Simulation summary

Compound & Space group & Theory & Unit cell volume [Å³] & Number of formula units Z \\
\hline
W$_2$VTa$_3$C$_3$ & P3m1, trigonal & TM & 115.2 & 1 \\